Simulation summary

At the vdW-DF2 level, In2SrF4 (I4/mmm, tetragonal) shows a volume of the conventional unit cell (14 atoms) of 300.8 Å³.
According to PET-OMat-S (machine-learned potential), Li2PtH6 (Fm-3m) has a unit cell volume (Z = 4) of 300.3 Å³ and a volume per atom of 8.340 Å³.
At the MACE-MPA-0 (machine-learned potential) level, Cs2NaVI6 (P-3m1, trigonal) shows a conventional cell volume of 452.1 Å³ and a number of atoms in the cell of 10.
At the r²SCAN level, CeScSb2 (Fd-3m, cubic) shows a unit cell volume (64 atoms) of 1892 Å³ and a volume per atom of 29.56 Å³.
According to r2SCAN+rVV10, ZrSnSe4 (Imm2, orthorhombic) has a volume of the unit cell of 317.9 Å³ and a number of atoms in the cell of 12.
According to WC, In2PAs (R3m, rhombohedral) has a volume of the unit cell (hexagonal axes) of 327.5 Å³ and a number of formula units Z of 3.
At the r²SCAN level, TaTi2N3 (Cm) shows a unit cell volume (Z = 2) of 121.8 Å³.
At the r²SCAN level, Pd5In2Ge (Pbam, orthorhombic) shows a cell volume (16 atoms) of 258.9 Å³.
At the GGA-PBE level, Pb2GeSi3N8 (Pm, monoclinic) shows a conventional cell volume of 185.2 Å³ and a number of formula units Z of 1.
At the r²SCAN level, NiAuGe2 (P-3m1, trigonal) shows a conventional cell volume (4 atoms) of 64.80 Å³.
According to PET-OMat-S (machine-learned potential), SnGeSe4 (P21/c) has a cell volume of 332.1 Å³ and a number of atoms in the cell of 12.
According to HSE06, CuCN2 (Cmcm, orthorhombic) (remark: doubtful: it relaxed to a cell whose proportions differ from the given one's by over 8%) has a volume of the unit cell of 168.7 Å³, a number of atoms in the cell of 16 and a volume per atom of 10.55 Å³.
At the r²SCAN level, KCuPO4·H2O (P21/c) shows a unit cell volume of 476.8 Å³, a number of atoms in the cell of 40 and a volume per atom of 11.92 Å³.
According to GGA-PBE, MoCl3·H2O (P-1, triclinic) has a unit cell volume of 283.1 Å³ and a number of atoms in the cell of 14.
At the vdW-DF3-opt1 level, SrSnP2O8 (P-3, trigonal) shows a unit cell volume (Z = 1) of 150.6 Å³ and a volume per atom of 12.55 Å³.
According to r2SCAN+rVV10, α-V2O5 (Pmmn) (remark: doubtful: it relaxed to a cell whose proportions differ from the given one's by over 8%) has a unit-cell volume of 172.5 Å³, a number of formula units Z of 2 and a volume per atom of 12.32 Å³.